Simulation summary

Sb₂AsTe (space group C2/m), 50% unlike-species pairs, P2/m ordering; DFT-PBEsol; volume: 27 Å³/atom
SbS2 (space group Fd-3m); r²SCAN+rVV10; net magnetic moment: 0.0 μB/atom
Y₂Rh₅Al₂Sn (space group P4/mbm); DFT-r2SCAN; volume: 17 Å³/atom
CaY₂O₄ (space group Fd3̄m); MACE-MPA-0 (machine-learned potential); bulk modulus: 107 GPa
RbKPaBr6 (space group P-31c); r²SCAN+rVV10; magnetisation: 0.032 T
Y₂HfN₃ (space group I4/mmm); DFT-r2SCAN; resistivity times mean free path along worst axis: 17.8 ×10⁻¹⁶ Ω m²
C₄H₈ClNO₂S (space group P2₁/c); r²SCAN+rVV10; energy above hull: 199 meV/atom; cohesive energy: 4.22 eV/atom; density: 1.62 g/cm³
Mg₂CdO₃ (space group I4/mmm), wavelength: 470, thickness: 500, diameter: 20, bias: 1.2, gap: HSE06, bands: semilocal; a photodiode's simulation (drift-diffusion, with HSE06's gap and AMSET on r²SCAN's bands); quantum efficiency at 470 nm: 0.00 %; bandwidth-efficiency product: 0.00 GHz